First-principles data

Q: What does r2SCAN+rVV10 give for the InSe (0001) [P63/mmc]/RbErO2 (0001) [R-3m] interface?
A: The interface separation energy is 0.29 J m-2, the minimum atom–atom distance between film and substrate is 3.63 Å and the interface dipole is 2.64 eV.

Task: estimate the DFT-PBEsol result for Ga substituting for Si in SiC2N4 in Pn-3m (1 in 8).
Answer: total spin magnetic moment of the cell 0.962 μB and maximum spin magnetic moment on a single atom 0.033 μB

Q: What does DFT-r2SCAN give for monoclinic CsCuPTeSe2 in P21/c?
A: The theoretical minimum vertical gap between the valence and conduction bands is 1.56 eV.

Task: estimate the r2SCAN+rVV10 result for the MgAg (110) [Pm-3m]/Ag2SeO4 (011) [Fddd] interface.
Answer: minimum atom–atom distance between film and substrate 2.00 Å and interface dipole -0.90 eV